DFT results

| Formula | Symmetry | System | Functional | Remark | Result |
|---|---|---|---|---|---|
| TaNbN2 | P-6m2 | - | r2SCAN | without LO-TO splitting | top zone-centre optical mode 620 cm-1 |
| NiSi₄ | R3̄m, No. 166 | - | r2SCAN | - | atomic volume 16.3 Å^3/atom |
| AlInN₅Sc₃ | I4mm, No. 107 | +3% (110) biaxial strain, out-of-plane dimension fixed | PBEsol | - | conduction-band effective mass 0.26 m_0 |
| AlB2-type yttrium diboride | P6/mmm, No. 191 | +1.5% (101̄0) biaxial strain | PBEsol | doubtful; without LO-TO splitting | top zone-centre optical mode 638 cm-1 |